DFT results

triclinic CuV2O6 (P-1) by r²SCAN+U, from the elastic constants -> longitudinal elastic wave velocity of the polycrystalline aggregate 4.41 km/s, S-wave velocity V_S of the polycrystalline aggregate 2.68 km/s, elastic Debye temperature 350 K
trigonal ordered Mg0.2Zn0.8O (P3m1) by r²SCAN, from the elastic constants -> longitudinal elastic wave velocity of the polycrystalline aggregate 6.28 km/s, S-wave velocity V_S of the polycrystalline aggregate 2.92 km/s, elastic Debye temperature 429 K
SrFe(PO4)F2 (P21/c) by r²SCAN+U, from the elastic constants -> longitudinal elastic wave velocity of the polycrystalline aggregate 6.01 km/s, S-wave velocity V_S of the polycrystalline aggregate 3.21 km/s, elastic Debye temperature 460 K